Calculated properties

C<sub>13</sub>H<sub>13</sub>NOS (Pc) was studied in r2SCAN+rVV10, where its energy above hull (E<sub>hull</sub>) equals 157 meV atom⁻¹, its cohesive energy of the solid equals 4.98 eV atom⁻¹ and its mass density equals 1.42 g/cm^3.

Within r2SCAN+rVV10, AgSbO(SeO3)2 (Cmcm) is found to have an energy above hull (E<sub>hull</sub>) of 0.0 meV atom⁻¹, a cohesive energy of the solid of 3.82 eV atom⁻¹, a mass density of 5.55 g/cm^3 and a ΔH<sub>f</sub> (incl. SOC) of -0.966 eV atom⁻¹.

Na6ZnTe4 (P63mc) was studied in r2SCAN+rVV10, where its energy above hull (E<sub>hull</sub>) equals 0.0 meV atom⁻¹, its cohesive energy of the solid equals 2.69 eV atom⁻¹, its mass density equals 3.66 g/cm^3 and its ΔH<sub>f</sub> (incl. SOC) equals -0.997 eV atom⁻¹.

CsVOF<sub>3</sub> (Pbam) was studied in r2SCAN+U, where its energy above hull (E<sub>hull</sub>) equals 0.0 meV atom⁻¹ and its mass density equals 4.13 g/cm^3.

K<sub>3</sub>InV<sub>2</sub>Cl<sub>9</sub> (P-3m1) was studied in r2SCAN+U+rVV10, where its energy above hull (E<sub>hull</sub>) equals 131 meV atom⁻¹ and its mass density equals 2.58 g/cm^3.

Ba<sub>3</sub>ScP<sub>3</sub> (P2<sub>1</sub>/c) was studied in r2SCAN+rVV10, where its energy above hull (E<sub>hull</sub>) equals 5 meV atom⁻¹, its cohesive energy of the solid equals 4.46 eV atom⁻¹ and its mass density equals 3.99 g/cm^3.

C4H12AgNS5 (Cc) was studied in r2SCAN+rVV10, where its energy above hull (E<sub>hull</sub>) equals 89 meV atom⁻¹, its cohesive energy of the solid equals 3.71 eV atom⁻¹ and its mass density equals 2.02 g/cm^3.

Within r2SCAN, CsB3S5 (P212121) is found to have an energy above hull (E<sub>hull</sub>) of 10 meV atom⁻¹, a cohesive energy of the solid of 4.54 eV atom⁻¹ and a mass density of 2.50 g/cm^3.

Within r2SCAN+U, ZnGaVO<sub>4</sub> (C2/m) is found to have an energy above hull (E<sub>hull</sub>) of 16 meV atom⁻¹ and a mass density of 5.63 g/cm^3.

zinc pyrophosphate (Zn<sub>2</sub>P<sub>2</sub>O<sub>7</sub>) (P-1) was studied in r2SCAN, where its energy above hull (E<sub>hull</sub>) equals 8 meV atom⁻¹, its cohesive energy of the solid equals 4.87 eV atom⁻¹ and its mass density equals 4.16 g/cm^3. As measured, Zn2P2O7 (α, C2/c) has a density of 4.1 g/cm³ (directly measured density).

Within r2SCAN+U+rVV10, RbTl<sub>2</sub>VCl<sub>5</sub> (Immm) is found to have an energy above hull (E<sub>hull</sub>) of 41 meV atom⁻¹, a mass density of 4.59 g/cm^3 and a ΔH<sub>f</sub> (incl. SOC) of -1.505 eV atom⁻¹.

Within r2SCAN+U, MgIn2CrF6 (I4/mmm) is found to have an energy above hull (E<sub>hull</sub>) of 124 meV atom⁻¹ and a mass density of 4.89 g/cm^3.